DFT results

1. Ca2AlTaO6 (Fm-3m), on the lattice of Sr2AlTaO6: SevenNet-0+D3(BJ) (machine-learned potential) lowest optical phonon frequency at Γ (imaginary shown as negative) -178.9 cm-1
2. A15 trichromium silicide, (001) in-plane biaxial strain of -2.4%: hybrid DFT (HSE06) lowest optical phonon frequency at Γ (imaginary shown as negative) 227.7 cm-1
3. A15 IrV<sub>3</sub>, (111) biaxial strain, ε<sub>∥</sub> = +3.6%, ε<sub>⊥</sub> = 0: hybrid DFT (HSE06) lowest optical phonon frequency at Γ (imaginary shown as negative) 133.0 cm-1
4. NbAs (niobium monoarsenide) (#109), (100) in-plane biaxial strain of +2.4%: PET-MAD-S 1.6 (machine-learned potential) lowest optical phonon frequency at Γ (imaginary shown as negative) 136.1 cm-1
5. ZnCdSe2 (P4/mmm): PET-OMat-S (machine-learned potential) lowest optical phonon frequency at Γ (imaginary shown as negative) -78.96 cm-1
6. HfInPd<sub>2</sub> (#123), in the Pd<sub>2</sub>InAl lattice: HISS lowest optical phonon frequency at Γ (imaginary shown as negative) 123.2 cm-1
7. AlGa<sub>3</sub>N<sub>3</sub>As (#6), (001) in-plane biaxial strain of +1.2%: DFT-PBEsol lowest optical phonon frequency at Γ (imaginary shown as negative) 62.48 cm-1
8. Mg4STe3 (Amm2): DFT (LDA) lowest optical phonon frequency at Γ (imaginary shown as negative) 37.10 cm-1, mean clamped-ion dielectric constant 5.433, static refractive index n(0) averaged over directions 2.331
9. LaIn2O4I (P4/mmm): DFT (r2SCAN) lowest optical phonon frequency at Γ (imaginary shown as negative) -64.53 cm-1
10. Sr<sub>2</sub>LiNa<sub>3</sub>O<sub>4</sub> (#8): DFT (r2SCAN) lowest optical phonon frequency at Γ (imaginary shown as negative) 98.65 cm-1, mean clamped-ion dielectric constant 3.111, static refractive index n(0) averaged over directions 1.764
11. AlCa<sub>2</sub>Sr (#99): PET-OMAD-S (machine-learned potential) lowest optical phonon frequency at Γ (imaginary shown as negative) 85.81 cm-1
12. AlCsSe<sub>3</sub> (#9), (001) in-plane biaxial strain of +1.6%: DFT (r2SCAN) lowest optical phonon frequency at Γ (imaginary shown as negative) 25.35 cm-1
13. Cu<sub>5</sub>Pt<sub>6</sub>Co (#71): PET-OMat-S (machine-learned potential) lowest optical phonon frequency at Γ (imaginary shown as negative) 72.48 cm-1
14. PdTe2 (P-3m1): HSE06+D3(BJ) lowest optical phonon frequency at Γ (imaginary shown as negative) 61.90 cm-1
15. MnCoCaGe<sub>2</sub> (#119): DFT (r2SCAN) (remark: doubtful) lowest optical phonon frequency at Γ (imaginary shown as negative) -145.0 cm-1
16. Al<sub>5</sub>Ga<sub>2</sub>N<sub>7</sub> (#160): DFT (r2SCAN) lowest optical phonon frequency at Γ (imaginary shown as negative) 87.11 cm-1, average lattice thermal conductivity at 300 K 127.8 W m⁻¹ K⁻¹, lattice thermal conductivity κ<sub>⊥</sub> (normal to c) at 300 K 160.9 W m⁻¹ K⁻¹, c-axis component of the lattice thermal conductivity tensor at 300 K 61.57 W m⁻¹ K⁻¹, mean κ<sub>lat</sub> of the monoisotopic crystal at T = 300 K 135.1 W m⁻¹ K⁻¹
17. MgNi2 (Pnma): PET-OMat-S (machine-learned potential) lowest optical phonon frequency at Γ (imaginary shown as negative) 75.20 cm-1
18. CdSb<sub>2</sub> (#33): DFT-PBEsol lowest optical phonon frequency at Γ (imaginary shown as negative) 29.43 cm-1
19. GeSiC<sub>2</sub> (#115), (001) in-plane biaxial strain of -1.2%: DFT-PBEsol lowest optical phonon frequency at Γ (imaginary shown as negative) 281.1 cm-1, average lattice thermal conductivity at 300 K 232.8 W m⁻¹ K⁻¹, lattice thermal conductivity κ<sub>⊥</sub> (normal to c) at 300 K 253.0 W m⁻¹ K⁻¹, c-axis component of the lattice thermal conductivity tensor at 300 K 192.3 W m⁻¹ K⁻¹, mean κ<sub>lat</sub> of the monoisotopic crystal at T = 300 K 365.6 W m⁻¹ K⁻¹
20. TlTeH (P-1): rVV10 (remark: doubtful) lowest optical phonon frequency at Γ (imaginary shown as negative) -66.70 cm-1
21. Al<sub>4</sub>YSr (#216), (110) in-plane biaxial strain of -1%: hybrid DFT (HSE06) lowest optical phonon frequency at Γ (imaginary shown as negative) 142.3 cm-1
22. ScCu4Cd (F-43m), +2.4% biaxial strain in the (110) plane, other dimensions held: DFT (r2SCAN) lowest optical phonon frequency at Γ (imaginary shown as negative) 106.6 cm-1
23. SrTeO<sub>4</sub> (strontium tellurate) (#13): PET-MAD-S 1.6+D3(BJ) (machine-learned potential) lowest optical phonon frequency at Γ (imaginary shown as negative) -53.20 cm-1
24. Ir4Mg3In5 (P-43m): PET-OMat-S (machine-learned potential) lowest optical phonon frequency at Γ (imaginary shown as negative) 62.25 cm-1